Calculations on PbSn2As2 (space group R-3m) with r2SCAN, from the Fermi surface yield a r2SCAN mean plasma frequency ωp of 4.39 eV.